{"formula": "BiAg2NaO4", "sg": "P2/c", "xc": "DFT (r2SCAN)", "unit cell volume (16 atoms) [Å³]": 225.6, "volume per atom [Å³]": 14.10}
{"formula": "β-InSe", "sg": "P63/mmc", "xc": "PBEsol+D3", "unit cell volume (8 atoms) [Å³]": 229.7}
{"formula": "K2NaI3", "sg": "I4/mmm", "xc": "TM", "unit cell volume (Z = 2) [Å³]": 473.8, "volume per atom [Å³]": 39.49}
{"formula": "C12H16CdN2S8", "sg": "C2/m", "xc": "rVV10", "unit cell volume [Å³]": 1066, "number of atoms in the cell": 78}